DFT results

- ZrVIr (Imma): r²SCAN rigidity modulus 82.9 GPa, Young's modulus E 221 GPa, negative ratio of transverse to axial strain 0.33, density 11.3 g/cc, bulk modulus B 217 GPa, universal anisotropy factor AU 0.69
- S2 Sc3 Se1 (Immm, No. 71), (100) slab, 5.5 Å thick film: LDA WF 3.04 eV
- Au2 Pd1 Ti2 (Cmcm, No. 63): r²SCAN net magnetization 0.00 μ_B/atom
- Nb2PtGa (Pmmm): r²SCAN imaginary part of the interband dielectric function at 3 eV 20, imaginary part of the interband dielectric function at 5 eV 11